Al₂AsSb in P4/mmm, #123 by rev-vdW-DF2 -> unit cell volume 85.28 Å³, number of formula units Z 1
hexagonal close-packed tungsten by r²SCAN -> unit cell volume (2 atoms) 32.60 Å³
As₂₅Ga₂₅SbTl in P1, #1 by r2SCANh -> unit cell volume 1198 Å³, number of atoms in the cell 52, volume per atom 23.04 Å³
BaMg2GaSi in I4mm by r²SCAN -> unit cell volume (10 atoms) 248.0 Å³